Calculated properties

Q: What does r²SCAN give for CrV2Te4 [C2/m]?
A: The Cr atomic magnetic moment μ(Cr) is 3.52 μB and the V atomic magnetic moment μ(V) is 2.23 μB.

Task: estimate the r²SCAN result for La2Be2GeO7 [P-421m].
Answer: shear modulus μ 75 GPa and elastic modulus 194 GPa

Q: What does r2SCAN with HSE06 band edges give for Li_Zn in ZnGaAlO4 [Imma] (Δμ at the growth limit of lowest defect ΔHf) (remark: further charges may be stable)?
A: The charge-state +1 formation energy (EF at the VB maximum) is 2.24 eV, the charge-state 0 formation energy (EF at the VB maximum) is 2.11 eV and the charge-state -1 formation energy (EF at the VB maximum) is 3.13 eV.

Task: estimate the r²SCAN result for NiZr2Se4 [Cm].
Answer: average Ni Bader charge 0.16 e, average Zr Bader charge 1.92 e and average Se Bader charge -1.00 e